compound; space group; theory; DOS(EF) (with SOC) [per eV per atom]
tetragonal ordered LaIr₂Sn₀.₅Si₁.₅; P4̄m2, no. 115; r2SCAN meta-GGA; 0.41